{"compound": "orthorhombic lithium tetrafluoronickelate(II) (Li2NiF4)", "space_group": "Imma, No. 74", "method": "Boltzmann equation in r2SCAN+U", "share of the lattice thermal conductivity that is tunnelling between modes at 300 K by the Boltzmann equation in r2SCAN+U [%]": 8.92, "mean width of the phonons, as a share of their frequency, at 300 K by the Boltzmann equation in r2SCAN+U [%]": 3.38}
{"compound": "tetragonal NiO6RhTe", "space_group": "P42nm, No. 102", "method": "Boltzmann equation in r2SCAN+U", "share of the lattice thermal conductivity that is tunnelling between modes at 300 K by the Boltzmann equation in r2SCAN+U [%]": 1.09, "mean width of the phonons, as a share of their frequency, in r2SCAN+U at 300 K [%]": 0.8}
{"compound": "monoclinic HfO6V2", "space_group": "C2/m, No. 12", "method": "Boltzmann equation in r2SCAN+U", "share of the lattice thermal conductivity that is tunnelling between modes at 300 K by the Boltzmann equation in r2SCAN+U [%]": 4.88, "mean width of the phonons, as a share of their frequency, at 300 K by the Boltzmann equation in r2SCAN+U [%]": 2.28}